DFT results

According to DFT (r2SCAN), the 121Sb Mössbauer spectrum of WSb2O6 in Aea2, no. 41 has an isomer shift against InSb (Sb) of -4.93 mm/s, a quadrupole coupling (Sb) of 16.99 mm/s, a field gradient Vzz (Sb) of -38.8 ×10²¹ V/m² and a field gradient's asymmetry (Sb) of 0.53.
According to DFT (r2SCAN), the 121Sb Mössbauer spectrum of KSb(SO4)2 in P21/c, no. 14 has an isomer shift against InSb (Sb) of -6.84 mm/s, a quadrupole coupling (Sb) of 12.95 mm/s, a field gradient Vzz (Sb) of -29.5 ×10²¹ V/m² and a field gradient's asymmetry (Sb) of 0.08.